Calculated properties

- SrGe(PO4)2 in C2/c, at 300 K: r2SCAN frequency below which heat is carried (50%) 61 cm-1, frequency below which heat is carried (90%) 300 cm-1
- nickel selenite (NiSeO3) in Pnma, #62, calculated at 300 K: r2SCAN+U frequency below which heat is carried (50%) 81 cm-1, frequency below which heat is carried (90%) 196 cm-1
- bixbyite lutetium oxide, calculated at 300 K: r2SCAN frequency below which heat is carried (50%) 47 cm-1, frequency below which heat is carried (90%) 119 cm-1
- Cs2Mn3Se4 in Ibam, #72, calculated at 300 K: r2SCAN+rVV10 frequency below which heat is carried (50%) 37 cm-1, frequency below which heat is carried (90%) 99 cm-1
- NaCe3GeS7 in P63, #173, calculated at 600 K: r2SCAN frequency below which heat is carried (50%) 37 cm-1, frequency below which heat is carried (90%) 90 cm-1
- MnAlO3 in P-1, at 300 K: r2SCAN+U frequency below which heat is carried (50%) 109 cm-1, frequency below which heat is carried (90%) 302 cm-1
- YOF in Pnma, at 600 K: r2SCAN frequency below which heat is carried (50%) 98 cm-1, frequency below which heat is carried (90%) 412 cm-1
- zinc metagermanate (ZnGeO3) in Pnma, #62, calculated at 600 K: r2SCAN frequency below which heat is carried (50%) 81 cm-1, frequency below which heat is carried (90%) 341 cm-1